First-principles data

Compound, Symmetry, Functional, Result, experiment
rhombohedral Bi2Te3, R-3m, r2SCAN+rVV10, directionally averaged linear thermal expansion coefficient αL at 100 K 12.0 ppm/°C; directionally averaged linear thermal expansion coefficient αL at 200 K 13.1 ppm/°C; directionally averaged linear thermal expansion coefficient αL at 300 K 13.3 ppm/°C; directionally averaged linear thermal expansion coefficient αL at 400 K 13.4 ppm/°C; directionally averaged linear thermal expansion coefficient αL at 500 K 13.4 ppm/°C; directionally averaged linear thermal expansion coefficient αL at 700 K 13.4 ppm/°C, "linear thermal expansion coefficient = 16 10⁻⁶/K (tetradymite, 300 K)"
Hf3Zn3N, Fd-3m, r2SCAN meta-GGA, directionally averaged linear thermal expansion coefficient αL at 1000 K 11.4 ppm/°C; directionally averaged linear thermal expansion coefficient αL at 1300 K 11.6 ppm/°C, -
Sc2Se2S, C2/m, r2SCAN meta-GGA, directionally averaged linear thermal expansion coefficient αL at 100 K 7.8 ppm/°C; directionally averaged linear thermal expansion coefficient αL at 200 K 11.4 ppm/°C; directionally averaged linear thermal expansion coefficient αL at 300 K 12.3 ppm/°C; directionally averaged linear thermal expansion coefficient αL at 400 K 12.7 ppm/°C; directionally averaged linear thermal expansion coefficient αL at 500 K 12.9 ppm/°C; directionally averaged linear thermal expansion coefficient αL at 700 K 13.1 ppm/°C, -
Mo3B2, P4/mbm, r2SCAN meta-GGA, directionally averaged linear thermal expansion coefficient αL at 100 K 2.6 ppm/°C; directionally averaged linear thermal expansion coefficient αL at 200 K 4.9 ppm/°C; directionally averaged linear thermal expansion coefficient αL at 300 K 6.0 ppm/°C; directionally averaged linear thermal expansion coefficient αL at 400 K 6.6 ppm/°C; directionally averaged linear thermal expansion coefficient αL at 500 K 6.9 ppm/°C; directionally averaged linear thermal expansion coefficient αL at 700 K 7.3 ppm/°C, -